Crystal	Space group	System	Functional	Remark	Result
tetragonal K<sub>2</sub>SeI<sub>6</sub>	I4/m, #87	-	r2SCAN+rVV10	-	energy above the ground-state hull 25 meV atom⁻¹; cohesive energy (E<sub>coh</sub>) 2.22 eV/atom; mass per unit volume 4.39 g/cm3; formation enthalpy with spin-orbit coupling -0.740 eV/atom
Sr6CoRu2O12	C2/m	-	r2SCAN+U	without LO-TO splitting	maximum zone-center phonon frequency (no LO-TO splitting) 773 cm⁻¹
Na2Sc2Sb2O	I4/mmm	-	r²SCAN	-	plasma energy 0.71 eV; rms Fermi velocity ⟨v_F²⟩^(1/2) 3.11 ×10⁵ m/s; bulk resistivity × electron mean free path 322 ×10⁻¹⁶ Ω m²; lowest plasma frequency ω<sub>p</sub> 0.67 eV; Drude plasma energy (maximum over directions) 0.78 eV; ρλ product along the best axis 288 ×10⁻¹⁶ Ω m²
orthorhombic VFeRhPt	Pmmm, #47	-	PET-OMat-S (machine-learned potential)	-	bulk modulus 131 GPa
orthorhombic Y<sub>2</sub>Pd<sub>4</sub>Zn<sub>3</sub>	Cmce, #64	(011) surface	r²SCAN	-	WF 4.00 eV
non-crystalline silicon aluminum oxynitride (Si<sub>0.69</sub>Al<sub>0.31</sub>O<sub>1.165</sub>N<sub>0.453</sub>)	-	-	r2SCAN+rVV10	a learned potential made the glass	mass density ρ<sub>m</sub> 2.715 g/cm3; Young modulus 128.344 GPa; avg. CN of cations 4.056; average nearest-neighbor bond length 1.712 Å; formation energy -2.419 eV/atom
Cu2MgSnTe4	I-42m	-	r2SCAN and r2SCAN+rVV10	-	static relative permittivity 13.5
trigonal Mg<sub>3</sub>Ag<sub>2</sub>Ga<sub>4</sub>Al<sub>2</sub>	P-3m1, #164	-	r²SCAN	-	CIELAB lightness L* 87; CIELAB a* -1; b* 0.00; CIELAB chroma 1
tetragonal CuBe<sub>2</sub>GaTe<sub>4</sub>	I-42m, #121	conduction-band electrons	r2SCAN + spin-orbit coupling	The undoped crystal's own electrons and holes change the coefficient by 10 μV/K or more up to 10¹⁸ per cm³ at 900 K, and the second set's often at heavier doping and lower temperature too. Those values hang on the gap, and on giving electrons and holes the same relaxation time. r2SCAN usually makes a gap too narrow. HSE06 gives these bands a gap of 1.37 eV	maximum PF/τ at room temperature 3.3 ×10¹⁰ W/(m K² s); maximum PF/τ at 600 K 13 ×10¹⁰ W/(m K² s); maximum PF/τ at 900 K 25 ×10¹⁰ W/(m K² s)
monoclinic Li<sub>2</sub>YScSe<sub>4</sub>	P2/m, #10	-	EV93	-	hole eff. mass (directional harmonic avg.) 0.656 m0
trigonal BaCoO<sub>2</sub>	P3<sub>1</sub>21, #152	-	r2SCAN+U and HSE06	-	stiffness coefficient c<sub>11</sub> 132 GPa; stiffness coefficient c<sub>12</sub> 75.5 GPa; stiffness coefficient c<sub>13</sub> 69.9 GPa; stiffness coefficient c<sub>33</sub> 125 GPa; stiffness coefficient c<sub>44</sub> 36.6 GPa; stiffness coefficient c<sub>14</sub> -1.2 GPa
R-3m CdCl<sub>2</sub>(0001) on P-3m1 TiS<sub>2</sub>(0001)	-	-	r2SCAN+rVV10	-	interface separation energy 0.207 J/m^2; shortest interatomic distance across the interface 3.44 Å; potential step due to the interface dipole -0.171 eV